Simulation summary

| formula | space group | method | √⟨u²⟩ per Cartesian component for Nb at 0 K [angstrom] | √⟨u²⟩ per Cartesian component for As at 0 K [angstrom] | √⟨u²⟩ per Cartesian component for O at 0 K [angstrom] |
|---|---|---|---|---|---|
| AsNbO5 | P4/n | DFT (r2SCAN) | 0.032 | 0.034 | 0.059 |